Calculated properties

LaAcUO$_{6}$ (P3m1, No. 156); DFT-r2SCAN; density 8.63 g/cm³; energy above competing phases 3 meV/atom; cohesive energy 6.97 eV/atom